DFT results

r2SCAN meta-GGA run on ordered GaAs0.875P0.125 (F-43m, No. 216) finished: stiffness coefficient c11 = 120 GPa, stiffness coefficient c12 = 51.2 GPa, stiffness coefficient c44 = 61.8 GPa
r2SCAN shifted to the HSE06 gap run on sodium protactinium titanium oxide (NaPaTiO5) (C2/c, No. 15) finished: index of refraction at 15° to the a-axis for a wavelength of 589 nm = 1.86, n (E ∥ b, λ = 589 nm) = 1.89, refractive index (589 nm, 12° from c) = 1.89
r2SCAN+rVV10 run on Fm-3m Cu(110) on Immm Na2PtO2(001) finished: closest atomic contact across the interface = 2.08 Å, interfacial dipole shift = 2.54 eV
r2SCAN+rVV10 run on In3SbTe2 (105) surface (Immm, No. 71) finished: workfunction = 4.52 eV
r2SCAN meta-GGA run on Sr-Ag-Ga-Al compound Sr2AgGa3Al4 (P-4m2, No. 115) finished: unscreened free-electron (Drude) plasma energy = 4.11 eV, smallest principal value of unscreened ħω_p = 1.92 eV, lowest plasmon energy = 12.83 eV, solar absorptance of an opaque sample = 41 %, daylight transmission at 10 nm thickness = 16 %, hyperbolic window width = 0.23 eV
r2SCAN+rVV10 run on ramanite-(Rb) (RbB5O6(OH)4·2H2O) finished: in-plane electron effective mass = 0.61 m_0, electron effective mass mn* (density of states) = 0.59 m_0, effective density of states in the conduction band at 300 K = 1.1e+19 per cm³, energy of the next conduction band above the lowest one = 0.85 eV, hole eff. mass = 18 m_0, in-plane mh* = 17 m_0
r2SCAN with HSE06 band edges run on BaMo4O8(PO4)2 (I-42m, No. 121), N dopant on an O site (N_O), Wyckoff 8i, x = 0.13, y = 0.13, z = 0.59, growth conditions giving the defect its lowest formation energy finished: defect formation energy E^f for a mid-gap Fermi level = 1.95 eV
r2SCAN meta-GGA run on titanium niobium molybdenum boride (Ti3Nb2MoB4) (Amm2, No. 38) finished: plasma frequency = 3.85 eV, vF,rms = 3.49 ×10⁵ m/s, ρλ = 12.2 ×10⁻¹⁶ Ω m², minimum plasma frequency = 3.36 eV, largest principal plasma frequency = 4.58 eV, product of bulk resistivity and mean free path (ρ0λ) along the optimal axis = 8.85 ×10⁻¹⁶ Ω m²
r2SCAN + SOC run on La3BO3N2 (Pnma, No. 62), positive charge carriers (holes) finished: peak relaxation-time-normalized power factor at 300 K = 4.7 ×10¹⁰ W/(m K² s), peak relaxation-time-normalized power factor at 600 K = 9.6 ×10¹⁰ W/(m K² s), peak relaxation-time-normalized power factor at 900 K = 12 ×10¹⁰ W/(m K² s)
r2SCAN meta-GGA run on magnesium scandium chromium sulfide (Mg2Sc3CrS8) (R-3m, No. 166) finished: band gap pressure coefficient = 10.5 meV/GPa, calculated hydrostatic deformation potential of the gap (dE_g/dlnV) = -0.82 eV, volume dependence of the magnetic moment, ∂ln m/∂ln V = 0.28, bulk modulus = 77.4 GPa
PBEsol+DMFT run on hafnium titanium molybdenum silicide (HfTi4MoSi4) (P4/m, No. 83), -2.4% strain applied along the [110] axis finished: max. long-lived d moment (PM state) = 0.085 μ_B, largest instantaneous d-shell magnetic moment = 1.754 μ_B, quasiparticle mass enhancement = 1.108
HSE06 hybrid DFT run on baddeleyite (ZrO2), Mg-N pair (Mg_Zr–N_O) (remark: shallow levels aren't counted) finished: lower limit of the stable charge-state range = -3 e
PET-OMat-S (machine-learned potential) run on bismuth indium oxide (BiInO3) (Pna21, No. 33) finished: lowest optical-branch frequency at the BZ center (negative for an imaginary mode) = 61.15 cm⁻¹
GGA-PBEsol run on Tl2NbO3F (I4mm) (remark: doubtful) finished: conduction-band effective mass = 0.44 m_0
HSE06 hybrid DFT run on a-AlO (atomic ratio Al:O = 40:60), Y dopant on an Al site (Y_Al) (remark: this method missed its lab check; a learned potential made the glass; only 3 of 6 sites gave a value) finished: standard deviation over sites of the vertical charge transition level above the VBM, charge -1 to 0 = 0.78 eV
r2SCAN+rVV10 with HSE06 band edges run on R3m Sb2TeSe2(0001) on I4/mmm Bi2O2Te(112) finished: ΔEv (film relative to the substrate) = -0.435 eV, ΔEc (film relative to the substrate) = -0.132 eV
r2SCAN+rVV10 run on Na3As(0001) (P63/mmc) on top of MgBe2N2(0001) (P-3m1) finished: interface separation energy = 0.376 J/m^2, closest atomic contact across the interface = 2.63 Å, interfacial dipole shift = -0.377 eV
r2SCAN meta-GGA run on Cu2TiO5 (C2) finished: calculated bandgap = 0.06 eV
r2SCAN meta-GGA run on RhSi3P3 (001) surface (P21, No. 4), P termination above SiP, from the bulk band edges finished: CBM depth below vacuum = 4.30 eV
r2SCAN with HSE06 band edges run on gallium niobium oxide (GaNbO4) (C2/m, No. 12), Mg dopant on a Ga site (Mg_Ga) finished: unpaired-spin count for q = +2 = 1, unpaired-spin count for q = +1 = 0.00, unpaired-spin count for q = 0 = 1, unpaired-spin count for q = -1 = 0.00
mBJ run on In2Si2O7 (P21/m, No. 11), lattice parameters set to Y2Si2O7 values (remark: doubtful) finished: harmonic average of the effective mass of holes over crystal directions = 7.944 m_0
HSE06 hybrid DFT run on AlSnIrO6 (P-31c) finished: calculated bandgap = 0.99 eV
r2SCAN meta-GGA run on lithium chloride (LiCl) (P63mc, No. 186) finished: maximum thickness-shear electromechanical coupling coefficient k² = 12.6 %, largest thin-film piezoelectric coefficient e31,f = 0.36 C/m2, highest piezoelectric harvester figure of merit = 2.9 GPa
GW (G0W0 from r2SCAN) run on C15H10O2 (P-1, No. 2) finished: calculated direct band gap = 3.591 eV